| Compound | Symmetry | Case | Functional | Result |
|---|---|---|---|---|
| hexagonal Mn$_5$Ge$_3$ | P6$_3$/mcm | - | r2SCAN+DMFT at 600 K with a fixed double counting | magnetic-ion character at the poorer band edge in DMFT, set to 0 if gapless or if a wide band determines the gap 0.00 %; DMFT average long-lived local moment per Mn atom 2.58 μ_B |
| Cu3O4 | I41/a | - | r2SCAN+DMFT at 600 K | magnetic-ion character at the poorer band edge in DMFT, set to 0 if gapless or if a wide band determines the gap 0.00 % |
| AlTiMo3N6 | P6322 | double counting: fixed, bands: r2scan, kelvin: 600 | r2SCAN+DMFT at 600 K with a fixed double counting | magnetic-ion character at the poorer band edge in DMFT, set to 0 if gapless or if a wide band determines the gap 0.00 % |
| orthorhombic Mn$_3$As | Cmcm | - | PBEsol+DMFT at 600 K with a fixed double counting | magnetic-ion character at the poorer band edge in DMFT, set to 0 if gapless or if a wide band determines the gap 0.00 %; DMFT average long-lived local moment per Mn atom 3.34 μ_B |